Calculated properties

ZnHfO3 (R3c) was studied in SevenNet-0+D3(BJ) (machine-learned potential), where its volume of the conventional unit cell (hexagonal axes, Z = 6) equals 349.0 Å³.
CoGaGeO5 (P-1) was studied in r2SCAN+U, where its volume of the conventional unit cell (32 atoms) equals 321.3 Å³.